DFT results

PET-MAD-S 1.6 (machine-learned potential) run on InAu₆La₂ (Fm3̄m, cubic) finished: volume of the unit cell = 835.0 Å³, number of atoms in the cell = 36, volume per atom = 23.20 Å³
Stillinger-Weber (force field) run on Cd5S3Se2 (Cm) finished: volume of the unit cell (20 atoms) = 518.8 Å³, volume per atom = 25.94 Å³
SevenNet-0 (machine-learned potential) run on NiFeGeSi (P2₁, monoclinic) finished: volume of the unit cell (8 atoms) = 95.45 Å³
MACE-MPA-0 (machine-learned potential) run on Mn₃CuLi₂O₈ (R3m, rhombohedral) finished: volume of the unit cell (hexagonal axes, Z = 3) = 433.2 Å³, volume per atom = 10.31 Å³
r2SCAN run on Sc₃S₄ (P6₃/m, hexagonal) finished: volume of the unit cell = 328.6 Å³, number of atoms in the cell = 14, volume per atom = 23.47 Å³
r²SCAN+U+rVV10 run on MoAgK₂Br₆ (R3̄m, rhombohedral) finished: volume of the unit cell (hexagonal axes, 60 atoms) = 1870 Å³, volume per atom = 31.16 Å³
HSE06 run on ZrNiAgAl (P-3m1) finished: volume of the unit cell (Z = 2) = 132.0 Å³, volume per atom = 16.50 Å³
PBEsol run on cesium nitrate (R3m, rhombohedral) finished: volume of the unit cell (hexagonal axes) = 307.0 Å³, number of atoms in the cell = 15
r2SCAN run on Rh₄ThB₄ (P4₂/nmc, tetragonal) finished: volume of the unit cell = 217.1 Å³, number of atoms in the cell = 18
HSE06 run on TiNb2Ru3 (P4/mmm) finished: volume of the unit cell (Z = 1) = 90.47 Å³
SevenNet-0 (machine-learned potential) run on scandium aluminate (R3c, rhombohedral) finished: volume of the unit cell (hexagonal axes, Z = 6) = 301.8 Å³, volume per atom = 10.06 Å³
HSE06 run on V₂CAs (P6₃/mmc, hexagonal) finished: volume of the unit cell = 91.76 Å³, number of atoms in the cell = 8